Computed values

crystal	space group	system	functional	isomer shift at Np nuclei (NpAl2 standard) [mm/s]
Ac2N6NpPa	P21/c	237Np Mössbauer spectrum	r²SCAN	-72
AuNaNpSe3	Cmcm	237Np Mössbauer spectrum	r2SCAN+rVV10	6
K2Np2S6V	C2/m	237Np Mössbauer spectrum	r2SCAN+rVV10	-2
La3NpRb3S8	R-3m	237Np Mössbauer spectrum	r2SCAN+rVV10	-4
Ir5NpP2	Immm	237Np Mössbauer spectrum	r²SCAN	2
Ce2N6NpU	P21/c	237Np Mössbauer spectrum	r²SCAN	-50